Calculated properties

CoGe<sub>2</sub>O<sub>6</sub>Sr [C2/c, no. 15] was studied in r2SCAN+U shifted to the HSE06 gap, where its RI at 589 nm (10° from the c axis) equals 1.84, its refractive index n<sub>b</sub> at 589 nm equals 1.87 and its refractive index at 589 nm in a direction 26° from the a axis equals 1.89. KNaPdTe<sub>2</sub> [Cmc2<sub>1</sub>, no. 36] was studied in r2SCAN+rVV10 shifted to the HSE06 gap, where its refractive index along the a axis at 589 nm equals 5.28, its refractive index n<sub>b</sub> at 589 nm equals 2.99 and its n (E ∥ c, λ = 589 nm) equals 3.36. Within r2SCAN+U shifted to the HSE06 gap, C<sub>2</sub>MgO<sub>6</sub>V [R-3, no. 148] is found to have an ordinary-ray index of refraction at a wavelength of 589 nm of 1.83 and a n (E ∥ c, λ = 589 nm) of 1.61. Within r2SCAN+rVV10 shifted to the HSE06 gap, Na<sub>3</sub>Pr<sub>2</sub>TbTe<sub>6</sub> [C2/m, no. 12] is found to have a n(589 nm, E ⊥ ab) of 2.81, a refractive index n<sub>b</sub> at 589 nm of 3.13 and a refractive index along the a axis at 589 nm of 3.13. F<sub>11</sub>GaNb<sub>2</sub> [Ibam, no. 72] was studied in r2SCAN shifted to the HSE06 gap, where its refractive index along the a axis at 589 nm equals 1.62, its refractive index n<sub>b</sub> at 589 nm equals 1.70 and its n (E ∥ c, λ = 589 nm) equals 1.69. Within r2SCAN+rVV10 shifted to the HSE06 gap, CuC2O4·3H2O [Pcca] is found to have a refractive index along the a axis at 589 nm of 1.72, a refractive index n<sub>b</sub> at 589 nm of 1.50 and a n (E ∥ c, λ = 589 nm) of 1.51. Within r2SCAN shifted to the HSE06 gap, Ba<sub>2</sub>NpO<sub>4</sub> [I4/mmm, no. 139] is found to have an ordinary-ray index of refraction at a wavelength of 589 nm of 2.04 and a n (E ∥ c, λ = 589 nm) of 2.07. Within r2SCAN+rVV10 shifted to the HSE06 gap, Ag4ICl3 [I-42m] is found to have an ordinary-ray index of refraction at a wavelength of 589 nm of 2.04 and a n (E ∥ c, λ = 589 nm) of 2.05.